Computed values

formula; space group; theory; remark; result
Bi7Ta3O18; P1; r²SCAN; -; "conventional cell volume 821.0 Å³; number of formula units Z 2; volume per atom 14.66 Å³"
Hf3O5; P2_1/c; r²SCAN; -; "conventional cell volume (32 atoms) 412.2 Å³; volume per atom 12.88 Å³"
Al4N2PAs; Cm; optPBE-vdW; -; "conventional cell volume 255.0 Å³; number of formula units Z 2"
YIn4N5; I-4m2; HISS; -; "conventional cell volume (20 atoms) 313.6 Å³; volume per atom 15.68 Å³"
YMn3Ga4O12; Im-3; HSE06; not the ground state; conventional cell volume (Z = 2) 396.7 Å³
Hf2ZrS4Se2; C2/m; MACE-MPA-0+D3(BJ) (machine-learned potential); -; conventional cell volume (Z = 2) 405.2 Å³
MgSc2Ni; P4/mmm; r²SCAN; -; "conventional cell volume (Z = 1) 78.95 Å³; volume per atom 19.74 Å³"
CaAg2GeS2Se2; C2; PBEsol; -; conventional cell volume (Z = 2) 358.8 Å³
SrAgPdSi2; I-4m2; r²SCAN+SOC; -; "conventional cell volume 192.1 Å³; number of formula units Z 2; volume per atom 19.21 Å³"
Sr2ZnTeO6; P2_1/c; r²SCAN; -; conventional cell volume (Z = 2) 251.6 Å³
Mg4MnN4; P-43m; PET-OMat-S (machine-learned potential); -; conventional cell volume (Z = 1) 112.6 Å³
3R-copper(I) aluminate; -; PBEsol; -; conventional cell volume (hexagonal axes, 12 atoms) 119.1 Å³
C3S8; P-1; r²SCAN+rVV10; -; "conventional cell volume 447.5 Å³; number of atoms in the cell 22"
TaNi6Zn5; Cmmm; r²SCAN; -; "conventional cell volume 289.0 Å³; number of atoms in the cell 24"
TiWAl; P6_3/mmc; HSE06; -; conventional cell volume (6 atoms) 92.49 Å³
Mn6FeGaO2; Fm-3m; PBEsol; -; "conventional cell volume 453.4 Å³; number of atoms in the cell 40"